## InGaAlP3 [P3m1]
GFN1-xTB (tight binding) results
volume of the unit cell (Z = 1): 139.3 Å³

## Zn2Co3Fe3C2 [P4mm]
PBEsol results
volume of the unit cell (Z = 1): 101.9 Å³

## PbLi2GeS3Se [Cm]
PBEsol results
volume of the unit cell (Z = 2): 335.5 Å³

## Ni5Ag [Cmmm]
r2SCAN results
remark: doubtful
volume of the unit cell: 139.6 Å³
number of formula units Z: 2
volume per atom: 11.64 Å³

## AgLi2NaI4 [I-42m]
r2SCAN+D4 results
volume of the unit cell (Z = 2): 569.0 Å³

## CuBi3SiSe7 [P63]
MACE-MPA-0 (machine-learned potential) results
volume of the unit cell: 659.1 Å³
number of atoms in the cell: 24

## NiTiTe2 [P-3m1]
r2SCAN+rVV10 results
volume of the unit cell (Z = 1): 80.72 Å³

## C8H7CuF3N4O4S [Cc]
r2SCAN+rVV10 results
volume of the unit cell (112 atoms): 1151 Å³

## Al2PdPt [Fm-3m]
LDA results
volume of the unit cell: 222.2 Å³
number of atoms in the cell: 16

## NbTi5Mg4O16 [P1]
r2SCAN results
volume of the unit cell: 288.6 Å³
number of atoms in the cell: 26

## BiSnFe2O6 [R3]
PBE+U results
volume of the unit cell (hexagonal axes): 379.5 Å³
number of formula units Z: 3

## AsTaO4 [Cmcm]
CHGNet 0.3.0 (machine-learned potential) results
volume of the unit cell: 335.6 Å³
number of formula units Z: 4

## zinc-blende gallium arsenide [F-43m]
r2SCAN results
volume of the unit cell: 183.2 Å³
number of formula units Z: 4

## Al3AuNb2 [R-3m]
MACE-MPA-0 (machine-learned potential) results
volume of the unit cell (hexagonal axes, 18 atoms): 294.3 Å³

## Cd4MgS3Te2 [Cm]
r2SCAN results
volume of the unit cell: 572.1 Å³
number of formula units Z: 2
volume per atom: 28.60 Å³

## Ta2NbSiC4 [P3m1]
MACE-MPA-0 (machine-learned potential) results
volume of the unit cell: 106.3 Å³
number of atoms in the cell: 8

## Cs2AuBiI6 [P4/mmm]
MACE-MPA-0 (machine-learned potential) results
volume of the unit cell (10 atoms): 472.4 Å³
volume per atom: 47.24 Å³

## delafossite AgInO2 [R-3m]
CHGNet 0.3.0 (machine-learned potential) results
volume of the unit cell (hexagonal axes, Z = 3): 185.8 Å³

## bismuth copper oxytelluride (BiCuOTe) [P4/nmm]
r2SCAN+D4 results
volume of the unit cell: 154.2 Å³
number of formula units Z: 2

## Al2Os2Si [I4/mmm]
r2SCAN results
volume of the unit cell: 132.6 Å³
number of atoms in the cell: 10
volume per atom: 13.26 Å³

## Mg3Cd2ZnSe6 [P3m1]
PBEsol results
volume of the unit cell: 314.0 Å³
number of formula units Z: 1

## CaSr2BaS4 [Cmmm]
CAM-B3LYP results
volume of the unit cell: 448.7 Å³
number of formula units Z: 2

## Mn3CoRbO8 [R-3m]
r2SCAN+rVV10 results
volume of the unit cell (hexagonal axes, 39 atoms): 559.6 Å³

## WCa6H12 [R-3]
r2SCAN+rVV10 results
volume of the unit cell (hexagonal axes, Z = 3): 718.2 Å³
volume per atom: 12.60 Å³

## SnPbGe3SiN8 [Pm]
optB88-vdW results
volume of the unit cell (14 atoms): 193.4 Å³

## Bi2Te3 [C2/m]
rVV10 results
volume of the unit cell (Z = 2): 369.4 Å³

## Pd6ScSi2 [P-62m]
PBEsol results
volume of the unit cell (9 atoms): 131.0 Å³

## cristobalite-type phosphorus oxynitride [I212121]
r2SCAN results
volume of the unit cell: 149.0 Å³
number of atoms in the cell: 12

## Pt3SSe5 [R3]
HSE06+D3(BJ) results
remark: doubtful: it relaxed to a cell whose proportions differ from the given one's by over 8%
volume of the unit cell (hexagonal axes): 506.4 Å³
number of atoms in the cell: 27
volume per atom: 18.76 Å³

## NbTaZr2O8F2 [P2]
PBEsol results
volume of the unit cell: 184.3 Å³
number of formula units Z: 1

## Nb5Ba2O9 [P4/mmm]
r2SCAN results
volume of the unit cell: 213.9 Å³
number of formula units Z: 1

## D019 Ir3W
PBEsol results
volume of the unit cell: 114.6 Å³
number of atoms in the cell: 8